orthorhombic Sc<sub>5</sub>Al<sub>2</sub>Bi<sub>2</sub> (Cmce)
functional: r²SCAN
λ<sub>dip</sub> (reflectance): 570 nm
minimum reflectance of the dip: 39 %

orthorhombic Ga<sub>7</sub>SbP<sub>8</sub>Se<sub>32</sub> (I222)
functional: optB86b-vdW
total magnetic moment per atom: 0.00 μB per atom

pyrochlore samarium dititanate
functional: r²SCAN
VB1–VB2 splitting: 0.00 eV

Ti3P-type Ta<sub>3</sub>Si
functional: GGA-PBEsol
electron-phonon coupling strength: 0.35
proportion of the total e-ph coupling strength λ carried by the three lowest-lying branches: 8 %
superconducting critical temperature T<sub>c</sub>: 0.00 K
superconducting Tc from anisotropic theory: 0.11 K
electronic heat capacity coefficient renormalised by electron-phonon coupling: 7.1 mJ/(K² mol of formula units)
spin-summed density of states at the Fermi energy: 0.55 per eV per atom
measured: Ta3Si (A15, Pm-3n): superconducting temperature 8.6 K (made by explosive compression)

monoclinic Sc<sub>2</sub>Pd<sub>3</sub>Au<sub>4</sub> (C2/m)
functional: r2SCAN+rVV10+SOC
N(E) within ~0.4 eV of E<sub>F</sub>: 0.442 states/eV per atom

chalcopyrite zinc tin arsenide, +1% biaxial strain parallel to (001), zero out-of-plane strain
functional: r²SCAN
lowest ω<sub>opt</sub>(Γ) (< 0 if imaginary): 67.50 cm⁻¹

tetragonal Ta<sub>2</sub>Au (P4<sub>2</sub>/mnm)
functional: r²SCAN
D<sub>calc</sub>: 17.64 g/cm³
energy relative to competing phases: 71 meV per atom
E<sub>coh</sub>: 6.52 eV per atom
Fermi-level density of states: 0.79 per eV per atom

monoclinic Pm<sub>3</sub>CO<sub>2</sub>(131) surface (C2/c)
functional: r²SCAN
work function Φ: 1.73 eV

orthorhombic Nb<sub>4</sub>W<sub>2</sub>Si<sub>3</sub>Ge (Amm2)
functional: r2SCAN+SOC
N(E) within ~0.4 eV of E<sub>F</sub>: 0.556 states/eV per atom

tetragonal SrMgIn<sub>3</sub> (I-4m2)
functional: r²SCAN
density of electronic states at ε<sub>F</sub>: 0.23 per eV per atom

tetragonal RbInNpCl<sub>6</sub> (P4<sub>2</sub>nm)
functional: r2SCAN+U
hull distance: 145 meV per atom
D<sub>calc</sub>: 3.19 g/cm³

orthorhombic SrCd<sub>2</sub>O<sub>3</sub> (Immm)
functional: HSE06
atomic volume: 15.0 Å^3/atom

tetragonal LaW<sub>2</sub>Si<sub>2</sub>C (P4/mmm)
functional: vdW-DF-cx
remark: doubtful: it includes the strain energy of another functional's geometry
enthalpy of formation: -0.44 eV per atom

cubic Ti<sub>2</sub>NbSn (Fm-3m)
functional: GGA-PBEsol
C44: 53.68 GPa
Drude plasma energy ħω_p averaged over directions: 3.789 eV
directionally averaged resistivity–mean free path product: 11.88 10⁻¹⁶ Ω m²
ν<sub>H</sub>: 0.366
longitudinal acoustic velocity (polycrystalline average): 5.238 km s⁻¹
S-wave velocity of the polycrystalline material: 2.408 km s⁻¹

tetragonal BeZnSi<sub>2</sub>As<sub>4</sub> (I-4)
functional: AMSET without the carriers' screening of phonons (r2SCAN's bands fitted to HSE06's, with spin-orbit coupling)
ratio of POP to total scattering rate for electrons in the pristine crystal at T = 600 K: 88 %
n-type power factor anisotropy at 600 K (AMSET, best-axis peak over worst-axis value at the same doping): 1.0
AMSET power factor at 600 K and optimal electron doping along the most favourable axis: 62.8 μW/(cm K²)
n-type electrical conductivity from AMSET at a carrier density of 10¹⁹ cm⁻³ and T = 600 K: 192 S/cm
AMSET carrier mobility at an n-type doping level of 10¹⁹ cm⁻³ and T = 600 K: 120 cm²/Vs

YHfGa3 (Cmcm)
functional: r²SCAN
ħω_p (intraband, unscreened): 3.50 eV
minimum unscreened plasma energy over polarizations: 2.15 eV
lowest plasmon frequency: 14.43 eV
fraction of incident sunlight absorbed by an opaque specimen: 49 %
visible transmittance T<sub>vis</sub> at a film thickness of 10 nm: 30 %
hyperbolic window width: 0.00 eV

hexagonal FePt<sub>3</sub>O<sub>8</sub> (P6<sub>3</sub>mc), T/K = 300
functional: r²SCAN
ω at 50% κ<sub>ph</sub> accumulation (100 nm grains): 82 cm⁻¹
ω at 90% κ<sub>ph</sub> accumulation (100 nm grains): 170 cm⁻¹

BaCu2P2S6 (P-1), holes
functional: r2SCAN + spin-orbit coupling
S (900 K, doping 1e+18 cm⁻³): 777 uV/K
S (900 K, doping 1e+19 cm⁻³): 579 uV/K
S (900 K, doping 1e+20 cm⁻³): 381 uV/K
S (900 K, doping 1e+21 cm⁻³): 184 uV/K

tetragonal ZrCu<sub>6</sub>Si<sub>2</sub> (P4/mmm)
functional: r²SCAN
enthalpy of formation: -0.26 eV per atom

orthorhombic NbIr<sub>2</sub>B<sub>2</sub> (Imm2)
functional: r²SCAN
atomic volume: 11.6 Å^3/atom

orthorhombic Ta<sub>2</sub>Pd<sub>3</sub>Se<sub>8</sub> (Pbam)
functional: r²SCAN
second-order elastic constant C<sub>11</sub>: 28.4 GPa
second-order elastic constant C<sub>12</sub>: 12.6 GPa
second-order elastic constant C<sub>13</sub>: 8.4 GPa
second-order elastic constant C<sub>22</sub>: 43.1 GPa
second-order elastic constant C<sub>23</sub>: 10.8 GPa
second-order elastic constant C<sub>33</sub>: 120 GPa

MgSc on amorphous HfSiO4
functional: r2SCAN with HSE06 band edges
remark: a learned potential made the glass; doubtful
Schottky barrier to the valence band: 5.06 eV

tetragonal Cs<sub>2</sub>MgI<sub>4</sub> (I4/mmm)
functional: GGA-PBEsol
low-frequency dielectric constant: 8.9

MnCo2Tl3 (P4/mmm)
functional: AM05
total magnetic moment per atom: 0.78 μB per atom